Crystal  Symmetry  System  Functional  Result
4H-AlN  -  P-on-N substitution, site 2a at 0 0 0.31  r2SCAN with HSE06 band edges  no-phonon line energy for electron trapping by the defect in charge state +1 4.13 eV; structural relaxation energy after a defect of charge +1 captures an electron 0.65 eV; mean phonon energy ħω for electron capture at q = +1 78 meV; lower bound on the Huang–Rhys factor S for electron capture in charge state +1 8.3; classical energy barrier to non-radiative electron capture by the defect in charge state +1 4.66 eV; PL peak position for radiative electron capture by the +1 charge state 3.48 eV
La2AlIrO6  P21/c  (010) surface  r2SCAN  specific surface energy 1.63 J/m²
RbNa2GeF8  P2/m  -  r2SCAN  ΔE_hull 32 meV per atom; cohesion energy 3.84 eV atom⁻¹; mass density 3.26 g/cm³
BaCuOsO5  C2/c  -  HSE06  theoretical energy band gap 0.64 eV
Ga8N3As4Sb  P3m1  -  vdW-DF-C09  theoretical energy band gap 0.00 eV
Ca3In2  C2/c  -  r2SCAN  mean atoms-in-molecules (AIM) charge on Ca 1.29 e; mean atoms-in-molecules (AIM) charge on In -1.93 e
Mg6SeTe5  R3  +3% biaxial strain in the (10-10) plane  BEEF-vdW  cell volume per atom 34.6 A^3/atom
Sc2Fe  I4/mmm  (001) surface, ending in Sc over Fe  r2SCAN  WF 3.26 eV